Y3Sc6Tl2PbC3 in #164
functional: anisotropic Eliashberg theory in r2SCAN
Tc (anisotropic Eliashberg, r2SCAN): 0.0 K

AgYTe2 in #113
functional: DFT-r2SCAN
D_calc: 6.27 g/cc
energy above the convex hull of competing phases: 1 meV per atom
cohesive energy Ec: 3.98 eV per atom
experimental value: density 6.45 g/cm³ (tetragonal, AgGdTe2 type, X-ray)

rhombohedral BiFeO3 in R3c
functional: DFT-r2SCAN
D_calc: 8.34 g/cc
cohesive energy Ec: 4.57 eV per atom
experimental value: density 8.37 g/cm³

TlAgS in #62
functional: r2SCAN+rVV10, averaged at 300 K
mean hole effective mass mh*: 0.79 m0

Ba3PbSe4 in #221
functional: DFT-PBEsol
mean atomic volume: 33.6 Å3/atom

Si3PH6 in #199
functional: DFT-r2SCAN
D_calc: 0.45 g/cc
energy above the convex hull of competing phases: 32 meV per atom
cohesive energy Ec: 3.15 eV per atom

YGaN2 in P-4m2
functional: PET-MAD-S 1.6 (machine-learned potential)
softest optical mode frequency at q = 0 (negative if unstable): 177.1 cm⁻¹
orientation-averaged phonon thermal conductivity at 300 K: 30.22 W m-1 K-1
lattice thermal conductivity perpendicular to the c axis at 300 K: 35.07 W m-1 K-1
κph ∥ c at 300 K: 20.51 W m-1 K-1
Tr(κL)/3 at 300 K with zero isotopic mass variance: 30.54 W m-1 K-1

TaTiMo2 in #10, keeping the TaWMo2 lattice
functional: DFT-PBEsol
room-temperature resistivity: 19.6 uOhm cm

Ir2InP2 in #139, (001) slab, same facet, different termination
functional: r2SCAN+rVV10
surface energy: 0.39 J m⁻²

Sr8Fe2O7N2 in #12
functional: r2SCAN+rVV10
D_calc: 5.23 g/cc
energy above the convex hull of competing phases: 59 meV per atom
cohesive energy Ec: 5.22 eV per atom

C15 LaFe2 in #227
functional: DFT-r2SCAN
net magnetization: 1.37 Bohr magnetons per atom

MnO (manganous oxide) in #36
functional: r2SCAN+U
D_calc: 4.46 g/cc
experimental value: MnO (manganosite, Fm-3m): density 5.364 g/cm³

BaAlGeH in #156
functional: DFT-PBEsol
G_Hill: 40.11 GPa
Young's modulus (Voigt–Reuss–Hill average): 95.27 GPa
elastic stiffness coefficient c11: 129.9 GPa
elastic stiffness coefficient c12: 29.82 GPa
elastic stiffness coefficient c13: 25.80 GPa
elastic stiffness coefficient c33: 62.79 GPa

SrCuCoF7 in #15
functional: DFT-r2SCAN
maximum altermagnetic spin splitting: 0.31 eV
average AM spin splitting: 0.073 eV
stabilization energy of the best altermagnetic state over the best non-altermagnetic state: 19.9 meV per magnetic atom

Ca2PI in #166, -2.4% biaxial strain in (11-20), no Poisson relaxation
functional: HSE06@PBE
theoretical band gap: 2.21 eV

Cs2YbF4 in #139
functional: DFT-r2SCAN
remark: the magnetic order is undecided
largest atom-resolved magnetic moment: 0.07 Bohr magnetons
Js: 0.01 T
magnitude of the spin polarization at the Fermi level: 85 %
lowest energy among non-FM spin configurations, referenced to FM: 2 meV per magnetic atom

P-copper tungsten sulfide
functional: r2SCAN+D4
ΔHf: -0.52 eV per atom

InI2Cl in I4/mmm
functional: r2SCAN+rVV10
mean atomic volume: 34.5 Å3/atom

YLuCo6B4 in #191
functional: DFT-PBEsol
density of states within about 0.4 eV of the Fermi energy: 0.642 states/eV per atom
G_Hill: 134.4 GPa
Young's modulus (Voigt–Reuss–Hill average): 337.4 GPa
elastic stiffness coefficient c11: 417.3 GPa
elastic stiffness coefficient c12: 108.4 GPa
elastic stiffness coefficient c13: 170.5 GPa

rock-salt TiC in Fm-3m, +1.6% biaxial strain in the (001) plane, other dimensions held
functional: PET-OMat-S (machine-learned potential)
strain energy: 9.058 meV per atom
mean in-plane stress (negative in compression): 8.508 GPa

Gd4AuO4N in #164
functional: DFT-r2SCAN
net magnetization: 0.00 Bohr magnetons per atom

CNSCl in #4
functional: r2SCAN+D4
net magnetization: 0.00 Bohr magnetons per atom

β-zirconium chloronitride
functional: DFT-r2SCAN
net magnetization: 0.00 Bohr magnetons per atom

Lu3ScPd4 in Im-3m
functional: DFT-PBEsol
net magnetization: 0.00 Bohr magnetons per atom

antiperovskite Ca3NSb
functional: DFT-PBE
ΔHf: -1.11 eV per atom

LaB6 (lanthanum hexaboride) in #221, under 10 GPa
functional: DFT-r2SCAN
room-temperature resistivity: 5.6 uOhm cm
experimental value: LaB6 (CaB6 type, Pm-3m) at ambient pressure: resistivity 15 μΩ cm

YSbBr6 in P-31m
functional: HSE06+D3
theoretical min. direct gap: 3.31 eV
D_calc: 4.23 g/cc
energy above the convex hull of competing phases: 83 meV per atom

(HF)(ClF) in #36
functional: r2SCAN+D4
net magnetization: 0.00 Bohr magnetons per atom

FeCo2 in I4/mmm
functional: DFT-PBEsol
e-ph-limited resistivity at 300 K, minimised over current direction: 2.53 uOhm cm
mean spin polarisation of the phonon-limited current: 91 %
abs(mean current spin polarization), e–ph scattering only: 91 %
maximum current spin polarization in any direction (electron–phonon scattering only): 93 %

LuY2Ni3Sb3 in #156
functional: PET-OMat-S+D3(BJ) (machine-learned potential)
ΔHf: -0.94 eV per atom

PbCuScS3 in #12
functional: r2SCAN, of the electrons alone, at long wavelengths
real part of the refractive index: 3.070
birefringence δ: 0.272

Ta2CSi in #25
functional: DFT (LDA)
ΔHf: -0.19 eV per atom